r²SCAN+rVV10 predicts that Mg₂CuLiRb₂Te₃Se in P1, No. 1 has a net magnetic moment of 0.00 μB per formula unit. PBE predicts that Ba2Ca4Br9Cl3 in Pm has a net magnetic moment of 0.00 μB per formula unit. r²SCAN+rVV10 predicts that Mo₅Zn₂Te₁₂ in Fmm2, No. 42 has a net magnetic moment of 0.00 μB per formula unit. r2SCAN predicts that CePd6Sb in Fm-3m (remark: the magnetic order is undecided) has a net magnetic moment of 0.54 μB per formula unit. r²SCAN+rVV10 gives GaCdON in Pca2₁, No. 29 a net magnetic moment of 0.00 μB per formula unit. PBEsol+SOC predicts that Fe₃V in Pm-3n, No. 223 (remark: doubtful; another spin order may be lower) has a net magnetic moment of 5.22 μB per formula unit. r2SCAN predicts that Ta4Tc in I4/m has a net magnetic moment of 0.00 μB per formula unit. HSE06 predicts that MgMnZn4Se6 in P-6 (remark: another spin order may be lower) has a net magnetic moment of 5.00 μB per formula unit. HSE06 gives CdBeSi₂P₄ in I-4, No. 82 a net magnetic moment of 0.00 μB per formula unit. r²SCANh gives alpha-manganese(II) molybdate in C2/m, No. 12 a net magnetic moment of 0.00 μB per formula unit. PBEsol predicts that Al₅RhSc in P4/mmm, No. 123 has a net magnetic moment of 0.00 μB per formula unit. r2SCAN predicts that AsO₂Cl₃ in Cc, No. 9 has a net magnetic moment of 0.00 μB per formula unit.